Computed values

With r²SCAN+D3(BJ)-ATM, we obtain for Ga2ScMg (space group #123) (remark: doubtful) an average band velocity magnitude at EF of 8.312 10⁵ m/s. With PBEsol, we obtain for Bi2PS (space group #166) (on the lattice of Bi2AsS) an average band velocity magnitude at EF of 8.261 10⁵ m/s. With PBEsol, we obtain for AuSbAs (space group P3m1) (remark: doubtful) an average band velocity magnitude at EF of 9.174 10⁵ m/s.